{"compound": "Mn2CoPb3", "space_group": "Cmmm, #65", "method": "r²SCAN", "magnetic moment [μB per formula unit]": 9.29}
{"compound": "NaAu2Si2", "space_group": "I4/mmm, #139", "method": "r²SCAN", "magnetic moment [μB/formula unit]": 0.00}
{"compound": "B2 TiCo", "space_group": "Pm-3m, #221", "method": "HSE06", "magnetic moment [μB per formula unit]": 0.9}
{"compound": "BaMnP2Se8", "space_group": "P-3, #147", "method": "HSE06", "total spin moment [μB/formula unit]": 3.0}
{"compound": "OsBe2B2", "space_group": "Imm2, #44", "method": "PBE", "net moment [μB per formula unit]": 0.00}
{"compound": "Fe5Si2Ge", "space_group": "I4/mmm, #139", "method": "r²SCAN", "remark": "another spin order may be lower", "net moment per formula unit [μB]": 4.0}
{"compound": "Sr2MnTeO6", "space_group": "C2/m, #12", "method": "WC+U", "remark": "other calculations of this phase find no net moment", "total spin moment [μB per formula unit]": 5.0}
{"compound": "NaLiP2O6", "space_group": "P1, #1", "method": "HSE06", "net moment per formula unit [μB]": 0.00}
{"compound": "CuB3O5", "space_group": "P212121, #19", "method": "HSE06", "net moment [μB per formula unit]": 0.00}
{"compound": "Na3LuBr6", "space_group": "P-31c, #163", "method": "PBE", "magnetic moment [μB per formula unit]": 0.00}
{"compound": "Cs4K2CuSi2O8", "space_group": "P42/mnm, #136", "method": "r2SCAN+U", "total magnetic moment [μB/formula unit]": 1.00}
{"compound": "Cs2Te", "space_group": "P63/mmc, #194", "method": "r2SCAN+rVV10", "magnetic moment per formula unit [μB]": 0.00}
{"compound": "Sc6Pd16Si7", "space_group": "Fm-3m, #225", "method": "r²SCAN", "net moment [μB per formula unit]": 0.00}
{"compound": "Cu4Si", "space_group": "I4/m, #87", "method": "r²SCAN", "net moment [μB/formula unit]": 0.00}
{"compound": "rock-salt GeSe", "space_group": "Fm-3m", "method": "r2SCAN+rVV10", "magnetic moment [μB per formula unit]": 0.00}
{"compound": "Ti3Sn2N2", "space_group": "R-3m", "method": "PBEsol", "net magnetic moment per formula unit [μB]": 0.00}